DFT results

When Ba2MgIr2Ga (Ibam) is calculated with r²SCAN, the Im ε_inter at ħω = 3 eV is 14 and the Im ε_inter at ħω = 5 eV is 3.4.
We ran r²SCAN on cubic Mg₃Ni₂₀B₆ (Fm-3m, no. 225) and found that its Im ε_inter at ħω = 3 eV is 12 and its Im ε_inter at ħω = 5 eV is 6.7.
We ran r²SCAN on monoclinic Sc₂Ni₂Zn₃ (C2/m, no. 12) and found that its Im ε_inter at ħω = 0.5 eV is 70, its Im ε_inter at ħω = 0.75 eV is 61, its Im ε_inter at ħω = 1 eV is 39, its Im ε_inter at ħω = 1.25 eV is 28, its Im ε_inter at ħω = 1.5 eV is 26 and its Im ε_inter at ħω = 2 eV is 17.
We ran r²SCAN on orthorhombic Sr₂LaZn₃ (Cmmm, no. 65) and found that its Im ε_inter at ħω = 3 eV is 5.6 and its Im ε_inter at ħω = 5 eV is 4.4.
We ran r²SCAN on Lu2MgGe2 (P4/mbm) and found that its Im ε_inter at ħω = 3 eV is 15 and its Im ε_inter at ħω = 5 eV is 9.1.
We ran r²SCAN on hexagonal ErZnGa (P6₃mc, no. 186) and found that its Im ε_inter at ħω = 3 eV is 12 and its Im ε_inter at ħω = 5 eV is 9.7.
When rhombohedral Ba₂Ag₆ZnSn (R-3m, no. 166) is calculated with r²SCAN, the Im ε_inter at ħω = 3 eV is 6.5 and the Im ε_inter at ħω = 5 eV is 3.8.
When La2Ru2Ga2B (C2/m) is calculated with r²SCAN, the Im ε_inter at ħω = 0.5 eV is 50, the Im ε_inter at ħω = 0.75 eV is 35, the Im ε_inter at ħω = 1 eV is 24, the Im ε_inter at ħω = 1.25 eV is 20, the Im ε_inter at ħω = 1.5 eV is 20 and the Im ε_inter at ħω = 2 eV is 17.
We ran r²SCAN on orthorhombic NiRhSi (Pnma, no. 62) and found that its Im ε_inter at ħω = 3 eV is 15 and its Im ε_inter at ħω = 5 eV is 7.9.
When Hf6C5O (C2/m) is calculated with r²SCAN, the Im ε_inter at ħω = 0.5 eV is 22, the Im ε_inter at ħω = 0.75 eV is 12, the Im ε_inter at ħω = 1 eV is 6.4, the Im ε_inter at ħω = 1.25 eV is 4.4, the Im ε_inter at ħω = 1.5 eV is 5.7 and the Im ε_inter at ħω = 2 eV is 6.3.
When orthorhombic Pd₆Zn₅As (Immm, no. 71) is calculated with r²SCAN, the Im ε_inter at ħω = 3 eV is 7.7 and the Im ε_inter at ħω = 5 eV is 6.9.
When Y4MgRuZn2 (R-3m) is calculated with r²SCAN, the Im ε_inter at ħω = 0.5 eV is 69, the Im ε_inter at ħω = 0.75 eV is 45, the Im ε_inter at ħω = 1 eV is 20, the Im ε_inter at ħω = 1.25 eV is 16, the Im ε_inter at ħω = 1.5 eV is 17 and the Im ε_inter at ħω = 2 eV is 17.
When orthorhombic Sc₅IrAu₂ (Pbam, no. 55) is calculated with r²SCAN, the Im ε_inter at ħω = 3 eV is 11 and the Im ε_inter at ħω = 5 eV is 7.5.
When cubic BaB₆ (Pm-3m, no. 221) is calculated with r²SCAN, the Im ε_inter at ħω = 3 eV is 5.5 and the Im ε_inter at ħω = 5 eV is 7.4.
We ran r²SCAN on tetragonal Sr₂Mg₄InSn₃ (P-4m2, no. 115) and found that its Im ε_inter at ħω = 3 eV is 21 and its Im ε_inter at ħω = 5 eV is 4.1.
When orthorhombic Sc₆Ni₂Al (Immm, no. 71) is calculated with r²SCAN, the Im ε_inter at ħω = 0.5 eV is 62, the Im ε_inter at ħω = 0.75 eV is 44, the Im ε_inter at ħω = 1 eV is 43, the Im ε_inter at ħω = 1.25 eV is 36, the Im ε_inter at ħω = 1.5 eV is 28 and the Im ε_inter at ħω = 2 eV is 18.
We ran r²SCAN on tetragonal Y₂Ni₂Ag (P4/mbm, no. 127) and found that its Im ε_inter at ħω = 3 eV is 9.8 and its Im ε_inter at ħω = 5 eV is 4.6.
We ran r²SCAN on orthorhombic Fe₄Ni (Fmmm, no. 69) and found that its Im ε_inter at ħω = 0.5 eV is 32, its Im ε_inter at ħω = 0.75 eV is 23, its Im ε_inter at ħω = 1 eV is 20, its Im ε_inter at ħω = 1.25 eV is 18, its Im ε_inter at ħω = 1.5 eV is 18 and its Im ε_inter at ħω = 2 eV is 18.
When rhombohedral Cu₂Co₃PdSe₈ (R3m, no. 160) is calculated with r²SCAN, the Im ε_inter at ħω = 0.5 eV is 39, the Im ε_inter at ħω = 0.75 eV is 38, the Im ε_inter at ħω = 1 eV is 21, the Im ε_inter at ħω = 1.25 eV is 17, the Im ε_inter at ħω = 1.5 eV is 19 and the Im ε_inter at ħω = 2 eV is 19.
When orthorhombic PdPtGe₂ (Pmn2₁, no. 31) is calculated with r²SCAN, the Im ε_inter at ħω = 0.5 eV is 45, the Im ε_inter at ħω = 0.75 eV is 38, the Im ε_inter at ħω = 1 eV is 26, the Im ε_inter at ħω = 1.25 eV is 21, the Im ε_inter at ħω = 1.5 eV is 23 and the Im ε_inter at ħω = 2 eV is 23.
When Ca2IrPdP2 (Pmc21) is calculated with r²SCAN, the Im ε_inter at ħω = 0.5 eV is 21, the Im ε_inter at ħω = 0.75 eV is 11, the Im ε_inter at ħω = 1 eV is 15, the Im ε_inter at ħω = 1.25 eV is 12, the Im ε_inter at ħω = 1.5 eV is 14 and the Im ε_inter at ħω = 2 eV is 11.
We ran r²SCAN on rhombohedral Zr₂Co₃Ni (R-3m, no. 166) and found that its Im ε_inter at ħω = 0.5 eV is 56, its Im ε_inter at ħω = 0.75 eV is 50, its Im ε_inter at ħω = 1 eV is 52, its Im ε_inter at ħω = 1.25 eV is 47, its Im ε_inter at ħω = 1.5 eV is 40 and its Im ε_inter at ħω = 2 eV is 27.
When NiAu5Zn4 (P4/mmm) is calculated with r²SCAN, the Im ε_inter at ħω = 0.5 eV is 78, the Im ε_inter at ħω = 0.75 eV is 46, the Im ε_inter at ħω = 1 eV is 30, the Im ε_inter at ħω = 1.25 eV is 24, the Im ε_inter at ħω = 1.5 eV is 19 and the Im ε_inter at ħω = 2 eV is 12.
We ran r²SCAN on cubic ZnZr₂Se₄ (Fd-3m, no. 227) and found that its Im ε_inter at ħω = 3 eV is 5.5 and its Im ε_inter at ħω = 5 eV is 9.3.